DFT results

r2SCAN run on CoIr₃ (Imm2, no. 44) finished: magnetic polarization J = 0.66 T, spin polarisation P(EF) = -31 %
r2SCAN+U run on CsFeScF₆ (C2, no. 5) finished: magnetic polarization J = 0.27 T
r2SCAN run on CrMnP (P-62m, no. 189) finished: magnetic polarization J = 0.43 T, spin polarisation P(EF) = 29 %
r2SCAN run on La₂In₂Ge (Cmcm, no. 63) finished: magnetic polarization J = 0.033 T, spin polarisation P(EF) = 5 %
r2SCAN+rVV10 run on La₃MnBi₅ (P6₃/mcm, no. 193) finished: magnetic polarization J = 0.17 T, spin polarisation P(EF) = 28 %
r2SCAN run on Y₁₂Ni₆Ge (Im-3, no. 204) finished: magnetic polarization J = 0.040 T, spin polarisation P(EF) = -11 %
r2SCAN+rVV10 run on Rb₃LiU₃Se₈ (R-3m, no. 166) finished: magnetic polarization J = 0.15 T
r2SCAN run on RbK₂AmV₂O₈ (P-3m1, no. 164) finished: magnetic polarization J = 0.29 T